In₄P₃Sb [I4̄2m]
functional: GFN1-xTB (tight binding)
volume of the unit cell (16 atoms): 450.1 Å³

CuAu-ordered InGaP₂
functional: PBE+D3(BJ)
unit cell volume: 92.57 Å³
number of atoms in the cell: 4
volume per atom: 23.14 Å³

zincblende CdS
functional: PBE+D3(BJ)
unit-cell volume: 201.2 Å³
number of formula units Z: 4
volume per atom: 25.15 Å³

W₃Ge₂Si₄ [Fmm2]
functional: PBEsol
cell volume V (Z = 4): 500.0 Å³
volume per atom: 13.89 Å³

RuCoNiAl3 [P4mm]
functional: r2SCAN
cell volume V: 72.95 Å³
number of formula units Z: 1

MgRh3 [Imm2]
functional: r2SCAN
unit cell volume (8 atoms): 113.0 Å³

IrNiPb₄ [P4/mmm]
functional: OFR2
unit-cell volume: 139.9 Å³
number of atoms in the cell: 6

MoCr2Sn6 [C222]
functional: PBE
unit cell volume: 371.8 Å³
number of formula units Z: 2

CsCl-type CoBe
functional: PBEsol
conventional cell volume: 16.90 Å³
number of formula units Z: 1

B2 TiZn [Pm3̄m]
functional: WC
conventional cell volume: 29.73 Å³
number of atoms in the cell: 2

Pd7Ga [Fm-3m]
functional: r2SCAN
unit-cell volume: 472.0 Å³
number of atoms in the cell: 32

Rh₇AsP₃ [P4/nmm]
functional: r2SCAN
unit-cell volume (22 atoms): 332.4 Å³

Mg₃Se₂S [Cc]
functional: r2SCAN
unit-cell volume: 600.7 Å³
number of formula units Z: 4

Cd₄SnTe₅ [R3̄m]
functional: PBEsol
unit-cell volume (hexagonal axes, Z = 3): 829.6 Å³
volume per atom: 27.65 Å³

YCuSn [P63/mmc]
functional: r²SCAN+rVV10
volume of the conventional unit cell (6 atoms): 129.3 Å³
volume per atom: 21.55 Å³

AgGaTe₂ [Fdd2]
functional: PET-OMat-S (machine-learned potential)
conventional cell volume: 1015 Å³
number of formula units Z: 8

Eu₄SeTe₃ [R3̄m]
functional: PBEsol
volume of the unit cell (hexagonal axes): 744.3 Å³
number of atoms in the cell: 24
volume per atom: 31.01 Å³

Ca2YAuO6 [Fm-3m]
functional: optPBE-vdW
unit-cell volume: 562.8 Å³
number of atoms in the cell: 40

Sn2BiTaO6 [R-3]
functional: r2SCAN
conventional cell volume (hexagonal axes, Z = 3): 442.2 Å³

Mn₂ZnGa [Fm3̄m]
functional: r²SCAN+rVV10
unit cell volume (Z = 4): 223.5 Å³

LaPo [Fm3̄m]
functional: HSE06
volume of the unit cell (8 atoms): 288.6 Å³

B₂NP [Pmc2₁]
functional: PET-MAD-S 1.6+D3(BJ) (machine-learned potential)
volume of the unit cell: 68.87 Å³
number of atoms in the cell: 8

TaW2S4 [C2/m]
functional: r²SCAN+D3(BJ)
unit cell volume (14 atoms): 227.4 Å³
volume per atom: 16.24 Å³

InAsO₄ [Cmcm]
functional: r²SCAN+rVV10
unit cell volume (24 atoms): 308.4 Å³

CsLiNb₂Se₆ [R32]
functional: PBE
unit-cell volume (hexagonal axes, 30 atoms): 761.6 Å³
volume per atom: 25.39 Å³

MgLaZnIn [F4̄3m]
functional: r²SCAN+SOC
conventional cell volume (16 atoms): 392.0 Å³
volume per atom: 24.50 Å³

H₂InFeO₄ [Pm]
functional: PBEsol
volume of the unit cell (Z = 1): 78.28 Å³

CdSe [P3₁21]
functional: Stillinger-Weber (force field)
remark: doubtful
conventional cell volume: 160.0 Å³
number of atoms in the cell: 6
volume per atom: 26.66 Å³

IrPtRh₂ [P2/m]
functional: HSE06
unit-cell volume (4 atoms): 56.03 Å³
volume per atom: 14.01 Å³

Ti₆Ga₂N [Fm3̄m]
functional: optB88-vdW
unit-cell volume (36 atoms): 538.9 Å³

NaMgAlIrO₆ [R3]
functional: r²SCAN+rVV10
unit cell volume (hexagonal axes, 30 atoms): 299.1 Å³

Ag₂HgSnS₃Se [P1]
functional: PBEsol
unit cell volume: 198.1 Å³
number of formula units Z: 1